1. NaMnF3 (space group Pnma): r²SCAN+U elastic modulus c44 21.6 GPa, elastic modulus c55 33.1 GPa, elastic modulus c66 27.8 GPa
2. SnMg2GeP4 (space group I-4, #82), Va(Mg) defect, Wyckoff position 2a (0, 0, 0): HSE06 (2+/4+) thermodynamic transition level above the valence band edge 0.02 eV, (2+/4+) thermodynamic transition level below the conduction band edge 2.25 eV, (1+/2+) thermodynamic transition level above the valence band edge 0.75 eV, (1+/2+) thermodynamic transition level below the conduction band edge 1.52 eV, (2-/1-) thermodynamic transition level above the valence band edge 0.94 eV, (2-/1-) thermodynamic transition level below the conduction band edge 1.33 eV
3. NiSrTeO6 (space group P312, #149): r²SCAN+U elastic modulus c11 241 GPa, elastic modulus c12 98.8 GPa, elastic modulus c13 62.1 GPa, elastic modulus c33 135 GPa, elastic modulus c44 45.7 GPa, elastic modulus c15 -18.3 GPa
4. CuAlS2 (103) on CuInS2 (103): r²SCAN+rVV10 interfacial work of separation 1.83 J/m², minimum interfacial distance 2.27 Å, interfacial dipole energy -0.0542 eV
5. CoF2 (space group Pbcn, #60): r²SCAN+U shifted to the HSE06 gap direct-transition absorption onset at α = 1 × 10⁴ cm⁻¹ 5.28 eV, computed absorption onset energy minus bandgap 0.29 eV, direct-transition absorption onset at α = 10 × 10⁴ cm⁻¹ 7.29 eV, absorption coefficient at 589 nm from direct transitions 0.00 per μm, ideal solar cell efficiency for a 0.5 μm thick absorber with direct absorption only 0.0 %
6. Ga2CdSiO6 (space group R3, #146): MACE-MPA-0 (machine-learned potential) (remark: without LO-TO splitting) maximum zone-center phonon frequency (no LO-TO splitting) 760 cm^-1
7. Ni2N (space group P4/mmm): r2SCAN bulk elastic modulus 248 GPa
8. NbNi (space group P4/mmm), on the lattice of NbPd: LDA R(589 nm) 58.81 %, refractive index at 589 nm 2.791, k at 589 nm 3.569, refractive index at 193 nm 0.930, k at 193 nm 2.017